Calculated properties

[HSE] tetragonal intermetallic Co2Ag3Al3 [P4/mmm] (remark: another spin order may be lower): magnetic moment per formula unit = 3.06 μB
[r²SCAN] grattarolaite (Fe3O3(PO4)): net magnetic moment = 0.00 μB/formula unit